First-principles data

Compound, Space group, Theory, Remark, Result
CuZnSe2, P3m1, r²SCAN, -, unit cell volume (16 atoms) 343.5 Å³
Sb₂S₃, P2₁/c, r2SCAN+D3(BJ), -, unit cell volume 521.5 Å³; number of atoms in the cell 20
Fe₅Co₃Pd₂, P4/mmm, PET-OMat-S (machine-learned potential), -, cell volume 124.4 Å³; number of atoms in the cell 10
YCu₃Al₂, Cmmm, r²SCAN, -, unit cell volume (12 atoms) 187.9 Å³; volume per atom 15.66 Å³
Y6SnGeC2, Fm-3m, r2SCAN+SOC, -, conventional cell volume 912.5 Å³; number of atoms in the cell 40
Ta₆AlBi, P4/mmm, GGA-PBEsol, -, volume of the conventional unit cell 460.1 Å³; number of atoms in the cell 24; volume per atom 19.17 Å³
SrVO₃Cl, Pnma, HSE, -, unit cell volume 373.2 Å³; number of atoms in the cell 24
CoRh₃, Cmmm, GGA-PBEsol, -, volume of the unit cell 105.7 Å³; number of atoms in the cell 8
Ti₈Fe₃CoIn₄, P1, GGA-PBEsol, -, unit cell volume (Z = 1) 259.4 Å³; volume per atom 16.21 Å³
Mn3Co, Immm, r²SCAN, -, unit cell volume 103.4 Å³; number of atoms in the cell 8; volume per atom 12.93 Å³
AgAlSn₂P₄, I-4, r2SCAN+rVV10, -, conventional cell volume 371.4 Å³; number of formula units Z 2; volume per atom 23.21 Å³
TlScSe₂, P6₃/mmc, r2SCAN+rVV10, -, unit cell volume (Z = 2) 204.6 Å³
Nb₂Se₅, I4/mmm, GFN1-xTB (tight binding), doubtful: it relaxed to a cell whose proportions differ from the given one's by over 8%, cell volume (14 atoms) 522.8 Å³
ZrRuC, P-62m, GGA-PBEsol, -, cell volume (Z = 3) 111.3 Å³
Na₂NiO₃, C2/m, LDA+U, -, volume of the unit cell (24 atoms) 231.7 Å³
rock-salt YSe, Fm-3m, SCAN, -, cell volume V (Z = 4) 190.3 Å³